Calculated properties

[PET-OMat-S (machine-learned potential)] SbTe in P-3m1, #164: volume of the conventional unit cell (12 atoms) = 415.3 Å³
[rMS-RPBEl] F6K2NaZn in Fm-3m, #225: unit cell volume = 633.7 Å³, number of atoms in the cell = 40, volume per atom = 15.84 Å³
[HSE06] WTa2V3C3 in P3m1: volume of the unit cell (Z = 1) = 107.3 Å³
[PBE] Rb2Se in P42/mnm, #136: cell volume V = 322.1 Å³, number of atoms in the cell = 6, volume per atom = 53.69 Å³
[r²SCAN] GaSb3Ti2 in P-4m2, #115: volume of the conventional unit cell (6 atoms) = 121.7 Å³, volume per atom = 20.28 Å³
[SCAN+rVV10] FePt in R-3m: unit cell volume (hexagonal axes, 6 atoms) = 80.64 Å³, volume per atom = 13.44 Å³
[r²SCAN] Al2ZnZr in P4/mmm, #123: cell volume = 66.84 Å³, number of formula units Z = 1, volume per atom = 16.71 Å³
[PBEsol] Ge2HfTa2Ti in I4mm, #107: unit cell volume (12 atoms) = 207.9 Å³
[EAM (force field)] CuNi in Pm-3m, #221: conventional cell volume (2 atoms) = 24.21 Å³
[WC] CNTaW in Cm, #8: cell volume V = 169.5 Å³, number of formula units Z = 4
[r²SCAN] Pd14SbSn in P4/mmm, #123: unit cell volume = 247.7 Å³, number of formula units Z = 1
[PBEsol] Li5Se in P-62m: volume of the conventional unit cell (6 atoms) = 101.5 Å³